First-principles data

At the GGA-PBEsol level, tetragonal Cs₂HgF₅ in No. 123 shows an elastic tensor component C33 of 44.17 GPa, an elastic tensor component C44 of 5.64 GPa, a Poisson's ratio from the Hill-averaged bulk and shear moduli of 0.348, a v_L (polycrystal) of 2.182 km/s, a transverse sound velocity v_t of the polycrystalline aggregate of 1.053 km/s and an elastic-constant Debye temperature T_D of 123.7 K.

At the GGA-PBEsol level, tetragonal NbNi₂Al₃ in No. 123 shows an elastic tensor component C33 of 211.0 GPa, an elastic tensor component C44 of 124.7 GPa, a Poisson's ratio from the Hill-averaged bulk and shear moduli of 0.290, a v_L (polycrystal) of 6.710 km/s, a transverse sound velocity v_t of the polycrystalline aggregate of 3.647 km/s and an elastic-constant Debye temperature T_D of 512.2 K.

At the HSE level, tetragonal HfMo₃N₂ in No. 99 shows an elastic tensor component C33 of 527.9 GPa, an elastic tensor component C44 of 127.4 GPa, a Poisson's ratio from the Hill-averaged bulk and shear moduli of 0.274, a v_L (polycrystal) of 6.819 km/s, a transverse sound velocity v_t of the polycrystalline aggregate of 3.805 km/s and an elastic-constant Debye temperature T_D of 545.7 K.

According to r2SCAN+rVV10, orthorhombic SmAlO₃ (samarium aluminate) in No. 62 has an elastic tensor component C33 of 417 GPa, an elastic tensor component C44 of 154 GPa and an elastic tensor component C66 of 149 GPa.

At the r²SCAN level, trigonal W₂Ir₃Ru₃ in No. 164 (cell parameters taken from Nb₂Ir₃Ru₃) shows an elastic tensor component C33 of 628.1 GPa, an elastic tensor component C44 of 169.7 GPa, a Poisson's ratio from the Hill-averaged bulk and shear moduli of 0.241, a v_L (polycrystal) of 5.681 km/s, a transverse sound velocity v_t of the polycrystalline aggregate of 3.320 km/s and an elastic-constant Debye temperature T_D of 447.8 K.

At the r2SCANh level, tetragonal GdVO₄ (gadolinium vanadate) in No. 141 shows an elastic tensor component C33 of 323 GPa, an elastic tensor component C44 of 47.4 GPa and an elastic tensor component C66 of 14.8 GPa.

According to GGA-PBEsol, AgCuAl2O4 in P-6m2 has an elastic tensor component C33 of 535.3 GPa, an elastic tensor component C44 of 26.42 GPa and a Poisson's ratio from the Hill-averaged bulk and shear moduli of 0.322.

According to GGA-PBEsol, tetragonal Mn₂PbAl in No. 123 has an elastic tensor component C33 of 86.75 GPa and an elastic tensor component C44 of -1.92 GPa.